vacancy-ordered double perovskite cesium palladium(IV) bromide
functional: r²SCAN+rVV10
energy separation ΔE to the next valence band: 0.00 eV

Ba2RuN3 in Cmce
functional: r²SCAN
Ba-5d N(E_F) per eV per Ba atom: 0.24
Ru-4d N(E_F) per eV per Ru atom: 0.99
N-2p N(E_F) per eV per N atom: 0.34

InZn2Mg2 in P4/mbm
functional: r²SCAN
maximum ρλ over the transport axes: 13.5 ×10⁻¹⁶ Ω m²

Sr2InTaO6 in C2/m, Ta on In's site, in the growth that favours it most
functional: r²SCAN with HSE06 band edges
E_form at the VBM (q = +2): -7.07 eV
E_form at the VBM (q = +1): -2.18 eV
E_form at the VBM (q = 0): 2.90 eV
E_form at the VBM (q = -1): 8.03 eV

Cr2HoSi2 in I4/mmm
functional: r²SCAN
one-dimensional rms displacement of Ho atoms at 0 K: 0.032 Å
one-dimensional rms displacement of Cr atoms at 0 K: 0.042 Å
one-dimensional rms displacement of Si atoms at 0 K: 0.047 Å

Al3Mn2Si in Fd-3m
functional: r²SCAN
average QTAIM charge of Mn: -1.22 e
average QTAIM charge of Al: 1.19 e
average QTAIM charge of Si: -1.12 e

Hf3Si2 in P4/mbm
functional: GGA-PBEsol
mean atomic volume: 18 Å³ per atom

Zn5Zr3 in Amm2
functional: r²SCAN
d_NN(Zn–Zn): 2.54 Å
first-neighbor distance r(Zr–Zn): 2.76 Å

Pt2RbS3 in R-3m, As_S center, in the growth limit that most favours this defect
functional: r²SCAN with HSE06 band edges
E_form at the VBM (q = +1): 0.58 eV
E_form at the VBM (q = 0): 1.20 eV
E_form at the VBM (q = -1): 2.32 eV

LuAlB2O6 in R-3
functional: r²SCAN
first-neighbor distance r(B–O): 1.38 Å
first-neighbor distance r(Al–O): 1.91 Å
first-neighbor distance r(Lu–O): 2.25 Å

Fm-3m Ag(111) on Fm-3m Na2O(111)
functional: r²SCAN+rVV10 with HSE06 band edges
remark: this method failed a lab check: a barrier's change between two metals on one substrate
barrier height Φ_Bn: 2.26 eV
barrier height Φ_Bp: 1.33 eV

K5AtCl4 in R-3m
functional: r²SCAN+rVV10
ΔE_f: -2.1 eV per atom